[DFT (r2SCAN)] ordered Sr₁.₅Ca₀.₅Ag (C2/m): energy above hull = 16 meV/atom, cohesive energy = 2.39 eV/atom, density = 3.70 g/cm³
[r2SCAN+rVV10] PtTiF₆ (C2/m): energy above hull = 94 meV/atom, cohesive energy = 4.69 eV/atom, density = 5.55 g/cm³, formation energy with spin-orbit coupling = -2.648 eV/atom
[r2SCAN+rVV10] C₁₈H₁₆F₄N₂ (P-1): energy above hull = 304 meV/atom, cohesive energy = 4.95 eV/atom, density = 1.48 g/cm³
[DFT (r2SCAN)] TlAg₄F₇ (P-1): energy above hull = 58 meV/atom, cohesive energy = 3.05 eV/atom, density = 6.90 g/cm³, formation energy with spin-orbit coupling = -1.393 eV/atom